BiYNa2O4 (P2/m) by OFR2 => E_form -2.12 eV/atom
AuPt2Pd (Pmma) by DFT-r2SCAN (remark: the magnetic order is undecided) => max. atomic moment 0.27 Bohr magnetons, magnetic polarization J 0.08 T, magnitude of the spin polarisation P at the Fermi energy 12 %, FM stabilisation energy against the most favourable competing order 0.0 meV per magnetic atom
ordered Mg0.8Zn0.2 (I4/m) by DFT-r2SCAN => elastic constant C11 61.4 GPa, elastic constant C12 25.5 GPa, elastic constant C13 40.1 GPa, elastic constant C33 57.3 GPa, elastic constant C44 33.8 GPa, elastic constant C66 15.0 GPa
CaLa2Te4 (I-42d) by r2SCAN+rVV10 => Ca root mean square displacement (1D RMSD) at 0 K 0.061 angstrom, La root mean square displacement (1D RMSD) at 0 K 0.038 angstrom, Te root mean square displacement (1D RMSD) at 0 K 0.040 angstrom
LaFI2 (P63/mmc), ultrathin sheet, 4-layer stack by r2SCAN+D3(BJ) => cleavage energy 0.21 J/m2
Mn3Y2Te3O18 (R-3c) by r2SCAN+rVV10 (remark: the magnetic order is undecided) => net magnetic moment μ 0.00 μB/atom
Ru4Zr3Y (R-3m) by DFT-r2SCAN => Zr–Ru nearest-neighbor distance 2.77 angstrom, Y–Ru nearest-neighbor distance 2.88 angstrom
TlBi3Te2I6 (P-1) by HSE06 with spin-orbit coupling => computed band gap 0.83 eV